Simulation summary

Rh₂NiSb (P4/mmm, tetragonal) by r2SCAN => net spin moment 0.2 μB/atom
CePd2GeSi (I4mm) by r2SCAN => net spin moment 0.0 μB/atom
V₂Se₉ (C2/c, monoclinic) by r2SCAN+rVV10 => net spin moment 0.0 μB/atom
Ag3IrCl6F2 (C2/m) by r2SCAN => net spin moment 0.2 μB/atom
ZnNiF₄ (P1̄, triclinic) by r2SCAN+U => net spin moment 0.0 μB/atom
Mn8SeTe7 (P3m1), on the lattice of Zn8SeTe7 by PBEsol => net spin moment 2.4 μB/atom
HgThMoSe₆ (P1, triclinic) by r2SCAN+rVV10 => net spin moment 0.0 μB/atom
TlCaFeCl₅ (C2/c, monoclinic) by r2SCAN+U+rVV10 => net spin moment 0.0 μB/atom
ordered Ga₁.₅Al₁.₅O₄ (R3m, rhombohedral) by r2SCAN => net spin moment 0.0 μB/atom
RbMnPaSe₃ (Cmcm, orthorhombic) by r2SCAN+rVV10 => net spin moment 0.5 μB/atom
Mg₅Ga₂ (Ibam, orthorhombic) by LDA => net spin moment 0.0 μB/atom
LaRu₂P (Cmcm, orthorhombic) by r2SCAN => net spin moment 0.0 μB/atom